First-principles data

According to r2SCAN+U, Zn2MnP2O8 (P-1) has an elastic tensor component C11 of 183 GPa, an elastic tensor component C12 of 79.1 GPa, an elastic tensor component C13 of 63.8 GPa, an elastic tensor component C22 of 108 GPa, an elastic tensor component C23 of 69.0 GPa and an elastic tensor component C33 of 137 GPa.